When Ga5Al2 (P4/mbm) is calculated with DFT-r2SCAN (remark: metallic, and in good metals electrons carry most of the heat), the K/G is 4.00, the P-wave velocity VP is 3.97 km/s, the shear sound velocity is 1.72 km/s, the average speed of sound is 1.94 km/s, the ΘD is 223 K and the minimum lattice contribution to the thermal conductivity is 0.61 W/(m·K).